| Formula | Space group | Theory | Result |
|---|---|---|---|
| cubic ZnTe (110) on a hexagonal MoTe₂ (0001) substrate | - | r2SCAN+rVV10 with HSE06 band edges | valence offset (film less substrate) -0.261 eV; conduction offset (film less substrate) 0.564 eV |
| CdAl₄Sb₄S | R3m, no. 160 | HSE06 + SOC | undoped Seebeck coefficient (a, 900 K) -47 μV/K; undoped Seebeck coefficient (c, 600 K) -1065 μV/K; undoped Seebeck coefficient (c, 900 K) -729 μV/K |